Crystal & Space group & Theory & Theoretical band gap [eV] \\
\hline
Li2CuRhO4 & P2/m & hybrid DFT (HSE06) & 0.30 \\